With r²SCAN, we obtain for V$_{6}$AlSb (Amm2) an E_above_hull of 93 meV/atom, an atomization energy per atom of 4.46 eV/atom, a DOS(E$_{F}$) of 0.50 per eV per atom, a bare electronic specific heat coefficient γ of 9.52 mJ/(mol K²), a crystallographic density D$_{x}$ of 6.53 g/cm³ and a DFT+SOC formation energy of -0.185 eV/atom. With r²SCAN, we obtain for CaGeAs (P4/nmm) an E_above_hull of 111 meV/atom, an atomization energy per atom of 3.70 eV/atom, a DOS(E$_{F}$) of 0.26 per eV per atom, a bare electronic specific heat coefficient γ of 1.83 mJ/(mol K²) and a crystallographic density D$_{x}$ of 4.28 g/cm³.